Calculated properties

| Compound | Space group | Method | Remark | Result |
|---|---|---|---|---|
| YGe₃ | Cmcm | r2SCAN meta-GGA | - | volume of the conventional unit cell 331.2 Å³; number of atoms in the cell 16 |
| TbTiVN4 | P4/nmm | r2SCAN meta-GGA | - | volume of the conventional unit cell (Z = 2) 158.1 Å³ |
| Ag₃NbO₄ | I4̄2m | MS1 | - | volume of the conventional unit cell 266.1 Å³; number of atoms in the cell 16 |
| scheelite-type CaMoO4 | I41/a | r2SCAN meta-GGA | - | volume of the conventional unit cell (Z = 4) 312.4 Å³ |
| Ba6AgAu2P | R3 | r2SCAN meta-GGA | - | volume of the conventional unit cell (hexagonal axes, Z = 3) 1340 Å³; volume per atom 44.66 Å³ |
| Sr₃CaV₁₂O₃₂ | C2/m | r2SCAN+U | - | volume of the conventional unit cell 1332 Å³; number of formula units Z 2 |
| CrRu₂ | Pnma | r2SCAN meta-GGA | - | volume of the conventional unit cell 156.2 Å³; number of atoms in the cell 12 |
| Tl3PmDy2S6 | C2/m | r2SCAN+rVV10 | - | volume of the conventional unit cell 627.8 Å³; number of formula units Z 2; volume per atom 26.16 Å³ |
| zircon-type cerium vanadate | - | RPBE | - | volume of the conventional unit cell 366.7 Å³; number of formula units Z 4; volume per atom 15.28 Å³ |
| Fe₇Co | Pmmm | DFT (PBE) | doubtful | volume of the conventional unit cell (Z = 1) 86.20 Å³ |
| SbGaNAs | P3m1 | DFT (PBEsol) | - | volume of the conventional unit cell (Z = 2) 155.1 Å³ |
| Y₈S₁₁ | Cmcm | r2SCAN meta-GGA | - | volume of the conventional unit cell 1741 Å³; number of formula units Z 4 |
| sodium indate (NaInO₂) | R3̄m | r2SCAN meta-GGA | - | volume of the conventional unit cell (hexagonal axes) 149.0 Å³; number of formula units Z 3 |
| Ta2NbCN2 | Pm | DFT (PBE) | - | volume of the conventional unit cell (6 atoms) 70.75 Å³ |
| Co₄Pd₄PtCu₄ | I4/m | PET-OMat-S (machine-learned potential) | - | volume of the conventional unit cell 341.1 Å³; number of formula units Z 2 |
| EuZn2P2 | P-3m1 | DFT (PBEsol) | - | volume of the conventional unit cell 94.05 Å³; number of atoms in the cell 5 |
| Ta₂GaC | R3̄m | DFT (PBEsol) | - | volume of the conventional unit cell (hexagonal axes) 169.9 Å³; number of formula units Z 3 |
| Al₄P₂AsSb | R3m | GFN1-xTB (tight binding) | - | volume of the conventional unit cell (hexagonal axes, 24 atoms) 532.3 Å³; volume per atom 22.18 Å³ |
| RaPtCl₆ | R3̄m | PET-MAD-S 1.6 (machine-learned potential) | - | volume of the conventional unit cell (hexagonal axes) 656.3 Å³; number of formula units Z 3 |
| InGa3P3As | Cm | optB88-vdW | - | volume of the conventional unit cell 373.4 Å³; number of atoms in the cell 16 |
| Nb₂CN | Pmmm | MACE-MPA-0 (machine-learned potential) | - | volume of the conventional unit cell 179.1 Å³; number of atoms in the cell 16 |
| YIrC₂ | Amm2 | PET-OMat-S (machine-learned potential) | - | volume of the conventional unit cell (Z = 2) 108.9 Å³; volume per atom 13.61 Å³ |
| Ba₂CrOsO₆ | Fm3̄m | r2SCAN+U | - | volume of the conventional unit cell (40 atoms) 508.8 Å³; volume per atom 12.72 Å³ |
| ScTiN2 | P4/mmm | SevenNet-0 (machine-learned potential) | - | volume of the conventional unit cell 41.82 Å³; number of atoms in the cell 4; volume per atom 10.45 Å³ |
| SbTe2 | C2/m | DFT-LDA | - | volume of the conventional unit cell 371.7 Å³; number of formula units Z 4 |
| C₁₀H₆Br₂N₂O₄ | P1̄ | rVV10 | - | volume of the conventional unit cell (24 atoms) 291.8 Å³ |
| PbBi2TiO6 | R3 | HSEsol | - | volume of the conventional unit cell (hexagonal axes, 30 atoms) 440.2 Å³ |
| LaAuGe | P6₃mc | SevenNet-0 (machine-learned potential) | - | volume of the conventional unit cell (6 atoms) 146.1 Å³; volume per atom 24.36 Å³ |
| HfGe | Cmcm | PET-OMAD-S (machine-learned potential) | - | volume of the conventional unit cell 143.2 Å³; number of atoms in the cell 8 |
| Bi₃WO₇ | C2 | r2SCAN+U | - | volume of the conventional unit cell 653.4 Å³; number of formula units Z 4 |
| Mo2RuCu | Cmmm | r2SCAN+D3(BJ) | - | volume of the conventional unit cell (Z = 2) 111.1 Å³; volume per atom 13.89 Å³ |
| lithium iodate (LiIO₃) | Pnma | HSE06 hybrid DFT | - | volume of the conventional unit cell (20 atoms) 246.2 Å³ |